First-principles data

At the phonons at Γ and the response to a field (r2SCAN) level, La3AlS6 (Cmc21) shows a static dielectric constant εs (AMSET input) of 13.1 and an effective polar-mode energy Epo of 35 meV.
At the phonons at Γ and the response to a field (r2SCAN) level, Re3Se8TlW3 (R3, no. 146) (temperature: 900, bands: hse06, carriers: electrons, doping: 19) shows a static dielectric constant εs (AMSET input) of 15.9 and an effective polar-mode energy Epo of 9 meV.